DFT results

Crystal  Symmetry  Case  Functional  Mean magnitude of m_s(Fe) inside atomic spheres [μ_B]  Mean magnitude of m_s(Ni) inside atomic spheres [μ_B]  Mean magnitude of m_s(O) inside atomic spheres [μ_B]
Ni0.75Fe0.25TiO3  R-3  statistically disordered mixed crystal  r²SCAN+U  3.40  1.69  0.05